Simulation summary

1. Sr2Pd2Pt (C2/c): r²SCAN N(EF) including spin-orbit coupling 0.31 per eV per atom
2. La6PtAu5 (Immm): r²SCAN N(EF) including spin-orbit coupling 0.72 per eV per atom
3. ThRb₂CsI₈ (P2/m): r2SCAN+rVV10 N(EF) including spin-orbit coupling 0.05 per eV per atom
4. SnCo₃Sc₂ (P6₃/mmc): r²SCAN N(EF) including spin-orbit coupling 0.53 per eV per atom
5. Sc₂UC₃ (Immm): r²SCAN N(EF) including spin-orbit coupling 0.17 per eV per atom
6. Pt₃PdCa₄ (P4/mmm): r²SCAN N(EF) including spin-orbit coupling 0.23 per eV per atom
7. Sn₂PtSr (P2₁/m): r²SCAN N(EF) including spin-orbit coupling 0.39 per eV per atom
8. AuPt₃Ni₂ (P4/mmm): r²SCAN N(EF) including spin-orbit coupling 0.86 per eV per atom
9. Ni₃Sb₅Te (P2/m): r²SCAN N(EF) including spin-orbit coupling 0.41 per eV per atom
10. Y5PtGa2 (I4/mcm): r²SCAN N(EF) including spin-orbit coupling 0.77 per eV per atom
11. Ga₄Pt₃MgY₂ (P-4m2): r²SCAN N(EF) including spin-orbit coupling 0.50 per eV per atom
12. Yb4Rh7Sb6 (Im-3m): r²SCAN N(EF) including spin-orbit coupling 2.20 per eV per atom
13. Sc₁₀Sb₃Te₃ (P-62m): r²SCAN N(EF) including spin-orbit coupling 0.49 per eV per atom
14. Au₂AgBa₅ (I4/mcm): r²SCAN N(EF) including spin-orbit coupling 0.83 per eV per atom
15. Ag3SnI2F6 (C2/m): r²SCAN N(EF) including spin-orbit coupling 0.45 per eV per atom
16. Ca2In3Sn (Pmm2): r²SCAN N(EF) including spin-orbit coupling 0.47 per eV per atom
17. Mg2Ru2SnGe (P4mm): r²SCAN N(EF) including spin-orbit coupling 0.35 per eV per atom
18. Hf3Co2Ni3 (P-62m): r²SCAN N(EF) including spin-orbit coupling 0.66 per eV per atom, cohesive energy Ec including the spin-orbit interaction 5.42 eV/atom
19. Pt₂Co (I4₁/amd): r²SCAN N(EF) including spin-orbit coupling 0.93 per eV per atom, cohesive energy Ec including the spin-orbit interaction 5.08 eV/atom
20. Fe₅Hf₄Sc (P4/mmm): r²SCAN N(EF) including spin-orbit coupling 0.23 per eV per atom, cohesive energy Ec including the spin-orbit interaction 5.20 eV/atom
21. AuCa₂Si₂ (C2/m): r²SCAN N(EF) including spin-orbit coupling 0.32 per eV per atom
22. Hg₆As₂Br₂Cl (P-1): r2SCAN+rVV10 N(EF) including spin-orbit coupling 0.10 per eV per atom
23. IrNdGe₂ (Immm): r²SCAN N(EF) including spin-orbit coupling 0.35 per eV per atom
24. AuCa₂Si (P2₁/m): r²SCAN N(EF) including spin-orbit coupling 0.48 per eV per atom
25. HgPdLa (P-62m): r²SCAN N(EF) including spin-orbit coupling 0.68 per eV per atom
26. V₂USe₆ (C2/m): r2SCAN+rVV10 N(EF) including spin-orbit coupling 0.55 per eV per atom
27. Sc6Ir2Ga (Immm): r²SCAN N(EF) including spin-orbit coupling 0.90 per eV per atom
28. CaHgSn (P63mc): r²SCAN N(EF) including spin-orbit coupling 0.12 per eV per atom
29. SnTiMn₂ (P4/mmm): r²SCAN N(EF) including spin-orbit coupling 0.67 per eV per atom
30. Ba₆Si₂Bi (Immm): r²SCAN N(EF) including spin-orbit coupling 0.27 per eV per atom
31. Al₄ZnIr₃La₂ (P-4m2): r²SCAN N(EF) including spin-orbit coupling 0.68 per eV per atom, cohesive energy Ec including the spin-orbit interaction 5.06 eV/atom
32. GaCuPtIr (F-43m): r²SCAN N(EF) including spin-orbit coupling 0.34 per eV per atom